Computed values

formula & symmetry & case & theory & remark & result \\
\hline
cubic In$_2$O$_3$ & - & Mg$_\text{In}$–V$_\text{In}$ center & DFT-r2SCAN & the host may rearrange around Mg_In–v_In(+1) & transition level above valence band (+1/0) 0.24 eV \\
TbAuGe & P6$_3$mc & - & r2SCAN+SOC & The undoped crystal's own electrons and holes change the coefficient by 10 μV/K or more up to 10²⁰ per cm³ at 300 K, up to 10²⁰ at 600 K and up to 10²⁰ at 900 K, and the second set's often at heavier doping and lower temperature too. Those values, of which some even have their sign reversed, hang on the overlap, and on giving electrons and holes the same relaxation time. r2SCAN can close a real gap. In the DFT code and without spin-orbit coupling, HSE06 gives these bands no gap & undoped Seebeck coefficient (300 K) -32 μV/K; undoped Seebeck coefficient (600 K) -24 μV/K; undoped Seebeck coefficient (900 K) -13 μV/K \\
ZrSeS & P3m1 & - & r2SCAN+rVV10 & - & hole mass in the heaviest direction 0.60 mₑ; holes' distance to the next band at their edge 0.00 eV; holes' least distance to the next band, among the states near their edge 0.00 eV; distance from the holes' edge to the other spin's 0.00 eV \\
NbFe & R$\bar{3}$m & - & DFT-r2SCAN & - & volume 14.8 Å³/atom \\
B-Ta$_2$O$_5$ & - & As$_\text{Ta}$ center, at the chemical potential limit most favorable to the defect & r2SCAN with HSE06 band edges & - & formation energy with Fermi level at valence band top (charge 0) 1.69 eV; formation energy with Fermi level at valence band top (charge -1) 5.15 eV; formation energy with Fermi level at valence band top (charge -2) 7.76 eV \\
In$_2$SnSe & I$\bar{4}$2d & - & DFT-PBEsol & - & shear modulus (Hill average) 15.64 GPa; Young's modulus (Hill average) 41.45 GPa; elastic constant C11 51.08 GPa; elastic constant C12 34.16 GPa; elastic constant C13 32.69 GPa; elastic constant C33 54.76 GPa \\
C$_3$H$_5$LiO$_2$ & P2$_1$/c & negative charge carriers (e⁻) & r2SCAN+SOC & - & highest power factor over relaxation time (300 K) 5.6 ×10¹⁰ W/(m K² s); highest power factor over relaxation time (600 K) 8.6 ×10¹⁰ W/(m K² s); highest power factor over relaxation time (900 K) 11 ×10¹⁰ W/(m K² s) \\
ScGeSe & P4/nmm & - & DFT-r2SCAN & - & unscreened plasma energy of free electrons 5.39 eV; least unscreened plasma energy over polarisations 1.38 eV; lowest plasmon 18.36 eV; sunlight absorbed by an opaque piece 47 %; width of hyperbolic range 0.39 eV \\
SrLa3Rh8 & R3m & - & DFT-r2SCAN & - & nearest neighbours (Rh–Rh) 2.70 Å; nearest neighbours (La–Rh) 3.14 Å; nearest neighbours (Sr–Rh) 3.17 Å \\
CdZnSe$_2$ & Pmn2$_1$ & - & r2SCAN+rVV10 & - & bulk over shear modulus 2.96; longitudinal sound speed 3.96 km/s; transverse sound speed 1.91 km/s; mean sound speed 2.15 km/s; Debye temperature 218 K; minimum lattice thermal conductivity 0.50 W/(m K) \\
Ba3Mg7Pt4 & C2/m & - & DFT-r2SCAN & - & absorption of a small sphere in water (400 to 700 nm) 27 μm²/μm³; absorption of a small sphere in water (700 to 1350 nm) 5.5 μm²/μm³ \\
HfI4 & C2/c & interstitial Hf & r2SCAN+rVV10 with HSE06 band edges & further charges may be stable & zero phonon line (hole capture at charge +1) 1.51 eV; relaxation energy (hole capture at charge +1) 0.76 eV; mean phonon energy (hole capture at charge +1) 11 meV; lower bound on the Huang Rhys factor (hole capture at charge +1) 68.9; classical barrier to nonradiative capture (hole capture at charge +1) 0.19 eV; emission peak if radiative (hole capture at charge +1) 0.76 eV \\
ZnCrF5 & P21/c & - & r2SCAN+U & - & energy above hull 50 meV/atom; density 4.17 g/cm³ \\
Zr2Ga & I4/mcm & - & DFT-r2SCAN & - & superconducting gap 0.25 meV; gap spread 43 %; London penetration depth 60 nm; coherence length 220 nm; Sommerfeld coefficient with phonon enhancement 8.9 mJ/(K² mol of formula units); states of both spins at Fermi level 0.82 per eV per atom \\
Cs$_2$SrCdAs$_2$ & P$\bar{4}$m2 & - & DFT-r2SCAN & - & shear modulus (Hill average) 11.39 GPa; Young's modulus (Hill average) 29.16 GPa; elastic constant C11 42.49 GPa; elastic constant C12 16.18 GPa; elastic constant C13 13.30 GPa; elastic constant C33 31.23 GPa \\
In2BPAs2 & Pm & - & PET-OMAD-S (machine-learned potential) & - & lowest optical phonon at the zone centre (negative if imaginary) 30.76 cm⁻¹ \\
Ti3Ta2B6 & Cmmm & - & DFT-r2SCAN & - & density 8.41 g/cm³; energy above competing phases 11 meV/atom; cohesive energy 7.03 eV/atom; states at Fermi level 0.30 per eV per atom \\
Mg5ZnIn2 & P63/mmc & - & DFT-r2SCAN & - & resistivity times mean free path along worst axis 29.3 ×10⁻¹⁶ Ω m² \\
α-NaAlH$_4$ & - & at 300 kelvin & DFT-r2SCAN & - & cubic forces at classical thermal displacements percent of harmonic 21; four phonon percent of heat carrying phonons scattering 20; tunnelling percent of conductivity 12 \\
Rb$_2$AlF$_6$ & P$\bar{3}$m1 & lattice fixed to that of K$_2$AlF$_6$ & WC & - & computed band gap 0.00 eV \\
YAcO2Se & P4mm & - & DFT-r2SCAN & - & energy above hull 18 meV/atom; cohesive energy 6.55 eV/atom; density 6.26 g/cm³; formation energy with spin-orbit coupling -3.372 eV/atom \\
YHf$_4$Ru$_5$ & P4/mmm & - & DFT-r2SCAN & - & states at the Fermi level 0.22 per eV per atom \\
Ba$_2$Cu$_6$GaAl & R$\bar{3}$m & - & DFT-r2SCAN & - & states at the Fermi level per eV per atom of its element (Ba 5d) 0.66; states at the Fermi level per eV per atom of its element (Cu 3d) 0.10; states at the Fermi level per eV per atom of its element (Ga 4s) 0.046; states at the Fermi level per eV per atom of its element (Ga 4p) 0.86; states at the Fermi level per eV per atom of its element (Al 3p) 0.73 \\
Ti$_3$Ni$_2$Au$_3$ & P$\bar{6}$2m & - & DFT-PBEsol & - & lowest optical phonon at the zone centre (negative if imaginary) 73.80 cm⁻¹ \\
YNi2Cu4 & I4/mmm & - & DFT-r2SCAN & - & reflectance (450 nm) 52 %; reflectance (550 nm) 55 %; reflectance (633 nm) 57 %; reflectance (650 nm) 58 % \\
BaUO$_3$ & Imma & - & r2SCAN+U & - & electron density of states mass 2.6 m_e; effective density of conduction states at 300 K 1.1e+20 per cm³; distance to the next conduction band of its spin 0.02 eV; hole mass 5.8 m_e; hole density of states mass 5.9 m_e; effective density of valence states at 300 K 3.6e+20 per cm³ \\
KYb(CO3)2 & C2/c & - & DFT-r2SCAN & - & volume 12.7 Å³/atom \\
Ir$_5$CoAl$_4$ & P4/mmm & - & PET-OMat-S (machine-learned potential) & - & lowest optical phonon at the zone centre (negative if imaginary) 63.01 cm⁻¹ \\
Mg$_2$Zn$_3$Ga & Cm & - & DFT-r2SCAN & metallic, and in good metals electrons carry most of the heat & bulk over shear modulus 2.11; longitudinal sound speed 4.62 km/s; transverse sound speed 2.49 km/s; mean sound speed 2.78 km/s; Debye temperature 321 K; minimum lattice thermal conductivity 0.80 W/(m K) \\
GeSb$_2$Se$_4$ & R3m & negative charge carriers (e⁻) & HSE06+SOC & - & Seebeck coefficient at 900 K (doping 1e+18 per cm³) -3 μV/K; Seebeck coefficient at 900 K (doping 1e+19 per cm³) -48 μV/K; Seebeck coefficient at 900 K (doping 1e+20 per cm³) -178 μV/K; Seebeck coefficient at 900 K (doping 1e+21 per cm³) -91 μV/K \\
Mg$_4$PtPdGe$_2$ & P$\bar{6}$m2 & (11$\bar{2}$0) face, 8.8 Å thick & DFT-HSE06 & doubtful & work function 4.14 eV \\
interface between TaSi$_2$ and Si(111), with S segregated at the interface & - & - & DFT-r2SCAN & - & interface energy 1.47 J/m² \\